## Ba₂ScNaO₄ [P4/mmm]
LDA results
remark: without LO-TO splitting
ω_max(Γ): 566 1/cm